[HSE06+D3] hcp Cd (P63/mmc, #194): unit-cell edge length a = 2.960 Å, length of lattice vector c = 5.390 Å [experiment: a = 2.98, c = 5.63 Å (hcp, 298 K)]
[PBEsol] MnCo2Ge (Fm-3m), Ga substituting for Mn, 1 in 8: unit-cell edge length a = 5.660 Å, average bond length at the dopant site (8 nearest neighbors) = 2.440 Å, relative change in mean atomic volume = 0.338 %